compound	space group	functional	remark	result
chromium tin germanide Cr3SnGe2	P6/mmm, #191	SevenNet-l3i5 (machine-learned potential)	-	cell volume V (6 atoms) 97.35 Å³; volume per atom 16.22 Å³
TiGeO4	P-421m	SevenNet-l3i5 (machine-learned potential)	-	cell volume V 122.7 Å³; number of atoms in the cell 12
V2SeS	Pmc21, #26	PET-OMat-S (machine-learned potential)	-	cell volume V 118.9 Å³; number of atoms in the cell 8
Cu-Al compound Cu8Al	I4/mmm, #139	MACE-MPA-0 (machine-learned potential)	-	cell volume V 219.6 Å³; number of atoms in the cell 18
lithium tantalum niobium oxide Li2TaNbO6	P4/m, #83	MACE-MPA-0 (machine-learned potential)	-	cell volume V 117.2 Å³; number of formula units Z 1; volume per atom 11.72 Å³
C2S4F2	P-1	r2SCAN+D4	-	cell volume V 153.7 Å³; number of atoms in the cell 8; volume per atom 19.21 Å³
chalcopyrite LiGaTe2	I-42d	HSEsol	-	cell volume V (16 atoms) 465.0 Å³
cobalt palladium boride CoPd7B4	Amm2, #38	PET-OMat-S (machine-learned potential)	-	cell volume V 278.7 Å³; number of formula units Z 2; volume per atom 11.61 Å³
yttrium magnesium palladium oxide Y2MgPdO5	Pna21, #33	DFT (r2SCAN)	-	cell volume V 480.6 Å³; number of atoms in the cell 36
W2S5O	C2/m, #12	PET-OMAD-S (machine-learned potential)	doubtful: it relaxed to a cell whose proportions differ from the given one's by over 8%	cell volume V (16 atoms) 392.4 Å³; volume per atom 24.53 Å³
Mn3Co	Immm	DFT (r2SCAN)	-	cell volume V (8 atoms) 103.4 Å³
Sb2SeTe2	P2/m	PET-OMAD-S+D3(BJ) (machine-learned potential)	-	cell volume V 279.7 Å³; number of atoms in the cell 10
Fe-Pt-Ag compound FePt2Ag	P4/mmm, #123	N12	-	cell volume V (Z = 1) 58.73 Å³; volume per atom 14.68 Å³
Hf-Mn-Pt compound HfMnPt2	I4/mmm, #139	DFT (r2SCAN)	-	cell volume V (8 atoms) 129.7 Å³
Zr-Al compound ZrAl2	P6222, #180	MS-B86bl	-	cell volume V 174.0 Å³; number of atoms in the cell 9; volume per atom 19.33 Å³
cobalt nickel silicide Co3NiSi8	Cmmm, #65	DFT-PBEsol	-	cell volume V (24 atoms) 301.5 Å³
calcium platinum antimonide Ca4PtSb2	P4/mmm, #123	DFT-PBE	-	cell volume V (Z = 1) 206.6 Å³; volume per atom 29.52 Å³
magnesium gallium nitride Mg3GaN	Pm-3m, #221	DFT (r2SCAN)	-	cell volume V (5 atoms) 77.25 Å³; volume per atom 15.45 Å³
Y-Cu compound Y3Cu5	Cmcm, #63	DFT (r2SCAN)	-	cell volume V (Z = 4) 600.0 Å³; volume per atom 18.75 Å³
cadmium zinc telluride CdZnTe2	P-4m2, #115	DFT-PBEsol	-	cell volume V 123.7 Å³; number of atoms in the cell 4; volume per atom 30.92 Å³
Cu4Zn2SiGeS8	Pm	SevenNet-l3i5 (machine-learned potential)	-	cell volume V 299.2 Å³; number of formula units Z 1; volume per atom 18.70 Å³
Bi	Pnma, #62	DFT-PBEsol	-	cell volume V 132.8 Å³; number of atoms in the cell 4
K14TeSe2P4O16	P1, #1	DFT (r2SCAN)	-	cell volume V 685.6 Å³; number of formula units Z 1; volume per atom 18.53 Å³
9R-BaSiO3	-	DFT (r2SCAN)	-	cell volume V (hexagonal axes) 532.9 Å³; number of atoms in the cell 45